Computed values

KHgSnNb3S6 (P63); r2SCAN+rVV10; magnetic moment 0.00 μB per formula unit
LiIrSn4 (I4/mcm); r2SCAN; magnetic moment 0.00 μB per formula unit
VMoO5 (P4/n); LDA; magnetic moment 0.00 μB per formula unit
Sr2CdPtO6 (P21/c); r2SCAN; magnetic moment 2.0 μB per formula unit
MoGeSi (Cmcm); r2SCAN; magnetic moment 0.00 μB per formula unit
FeTaO4 (P2/c); PBEsol (remark: other calculations of this phase find no net moment); magnetic moment 5.00 μB per formula unit
Ta3N2 (Cmcm); r2SCAN; magnetic moment 0.00 μB per formula unit
SrMgCo2O6 (C2/c); r2SCAN+U; magnetic moment 0.00 μB per formula unit
B20 ReSi; r2SCAN; magnetic moment 0.00 μB per formula unit
Co2NiCu (Cm); PBEsol (remark: another spin order may be lower); magnetic moment 3.84 μB per formula unit
L10 FeNi; PBEsol; magnetic moment 3.23 μB per formula unit
Ba3CaCo2O8 (P-3m1); r2SCAN+U; magnetic moment 0.00 μB per formula unit
cubic Cs2ZrI6; rev-vdW-DF2; magnetic moment 0.00 μB per formula unit
Li2CoOSe (Pmc21); r2SCAN; magnetic moment 0.00 μB per formula unit
Li2CuAg2Al (I4/mmm); r2SCAN; magnetic moment 0.00 μB per formula unit
Tl2PbTeBr2 (P3m1); r2SCAN; magnetic moment 0.00 μB per formula unit